First-principles data

r²SCAN run on Mg4P6ON12 [I-43m] finished: average self-force constant of Mg = 154 N/m, average self-force constant of P = 807 N/m, average self-force constant of O = 140 N/m, average self-force constant of N = 466 N/m